First-principles data

LaCuSb2O7Cl (space group P4/mmm) was studied in WC (remark: another spin order may be lower), where its magnetic moment equals 0.96 μB/formula unit.